Calculated properties

Compound, Symmetry, Theory, Result
TlCu2SnF8, P-1, r2SCAN+U, DOS at EF with SOC 0.37 per eV per atom
La₆Bi₅Se, "C2/m, no. 12", r2SCAN+rVV10, DOS at EF with SOC 0.25 per eV per atom
Ag₂MgTeS₄, "Imma, no. 74", r²SCAN, DOS at EF with SOC 0.06 per eV per atom
TiTaZn₂, "P4mm, no. 99", r²SCAN, DOS at EF with SOC 0.48 per eV per atom; binding energy per atom relative to free atoms (SOC included) 3.88 eV per atom
Hf2NiAu3Al2, P3m1, r²SCAN, DOS at EF with SOC 0.40 per eV per atom
HfZrAg, "I4mm, no. 107", r²SCAN, DOS at EF with SOC 0.42 per eV per atom
Tl₄Cu₃Br₁₀, "I4/mmm, no. 139", r2SCAN+rVV10, DOS at EF with SOC 0.37 per eV per atom
RbFeCrTe₃, "P2₁/m, no. 11", r2SCAN+rVV10, DOS at EF with SOC 0.18 per eV per atom